DFT results

[r2SCAN] tetragonal Ti4Fe in I4/mmm: PDOS(EF) of titanium 3d orbitals per eV per atom of Ti = 0.81, PDOS(EF) of iron 3d orbitals per eV per atom of Fe = 0.34